Computed values

formula; symmetry; method; remark; result
AgInAl4Te8; C2; r2SCAN meta-GGA; -; "unit cell volume 915.3 Å³; number of formula units Z 2"
Li2Mn3B2; Pbam; GGA-PBE; -; "volume of the conventional unit cell (14 atoms) 141.7 Å³; volume per atom 10.12 Å³"
Mn2SnSe4; Cmmm; r2SCAN meta-GGA; -; "unit cell volume 323.3 Å³; number of formula units Z 2"
CrPt4PdP; P4/mmm; r2SCAN meta-GGA; -; "unit cell volume (Z = 1) 105.1 Å³; volume per atom 15.02 Å³"
ScZrAl4; F-43m; PET-OMat-S (machine-learned potential); -; "unit cell volume 430.2 Å³; number of atoms in the cell 24"
PrRhIn; P-62m; r2SCAN meta-GGA; -; "unit cell volume 204.6 Å³; number of atoms in the cell 9"
RuRh4; C2/m; DFT-LDA; -; unit cell volume (10 atoms) 132.6 Å³
MgTa2S4; Pnnm; SOGGA; -; "unit cell volume 242.7 Å³; number of formula units Z 2"
TiTa2NbRu4; Cmmm; PET-OMAD-S (machine-learned potential); -; "unit cell volume 242.1 Å³; number of formula units Z 2"
CsBaBr3; Pnma; r²SCAN+rVV10+SOC; -; volume of the unit cell (Z = 4) 799.6 Å³
ZrNb4VIr2; P-4m2; r2SCAN meta-GGA; -; "unit cell volume 135.3 Å³; number of formula units Z 1"
Hf3S5Te; R3; HSE06+D3; -; "unit cell volume (hexagonal axes) 664.1 Å³; number of atoms in the cell 27"
Cd3In2GaP3Se3; Cm; HSE06 hybrid DFT; -; "unit cell volume 627.0 Å³; number of atoms in the cell 24; volume per atom 26.12 Å³"
GeSe2; P-3m1; DFT-LDA; -; "unit cell volume (Z = 1) 64.43 Å³; volume per atom 21.48 Å³"
BaPbF2Br2; R-3m; SevenNet-0 (machine-learned potential); -; "cell volume (hexagonal axes) 528.7 Å³; number of formula units Z 3"
CdZnS2; P3m1; GGA-PBE; -; "conventional cell volume 92.06 Å³; number of formula units Z 1; volume per atom 23.02 Å³"
wurtzite AlSb; -; PET-MAD-S 1.6+D3(BJ) (machine-learned potential); -; "unit cell volume 116.4 Å³; number of atoms in the cell 4; volume per atom 29.09 Å³"
Ti2FeN; R-3m; GGA-PBEsol; -; "unit cell volume (hexagonal axes) 136.0 Å³; number of atoms in the cell 12"
GdGaAl; P63/mmc; r2SCAN meta-GGA; -; volume of the conventional unit cell (12 atoms) 260.0 Å³
Al3Ga2N4P; Imm2; HSE06 hybrid DFT; -; unit cell volume (Z = 2) 244.9 Å³
tetragonal ZrO2; -; rigid-ion Morse (force field); doubtful; cell volume V (6 atoms) 66.05 Å³
Pt6GaSn; P4/mmm; r2SCAN meta-GGA; -; "unit cell volume 124.9 Å³; number of formula units Z 1"
Ag5Cu; P-3m1; r2SCAN meta-GGA; -; "unit cell volume (Z = 1) 98.36 Å³; volume per atom 16.39 Å³"
GeSiAs2O; Cc; GGA-PBEsol; -; "volume of the conventional unit cell 407.4 Å³; number of formula units Z 4"
HfZrTaS6; R3; rev-vdW-DF2; -; unit cell volume (hexagonal axes, Z = 3) 565.1 Å³
Ag2BaSnSe4; I222; r²SCAN+rVV10; -; "unit cell volume 444.5 Å³; number of formula units Z 2; volume per atom 27.78 Å³"
SnPtS4; Imma; SCAN; -; "unit cell volume 527.7 Å³; number of atoms in the cell 24; volume per atom 21.99 Å³"
NbMo; Fd-3m; GGA-PBEsol; -; "cell volume V 260.2 Å³; number of formula units Z 8"
Ba3ZnSi3; Imm2; r2SCAN meta-GGA; -; unit cell volume (Z = 2) 415.4 Å³
Zr5Ti4Ir4; I4/m; PET-OMat-S (machine-learned potential); -; volume of the conventional unit cell (26 atoms) 491.2 Å³
LiCd2InS4; I-42m; HISS; -; "unit cell volume 380.7 Å³; number of formula units Z 2"
VCr2Ge; P42/mmc; r2SCAN meta-GGA; -; "volume of the conventional unit cell 101.8 Å³; number of formula units Z 2"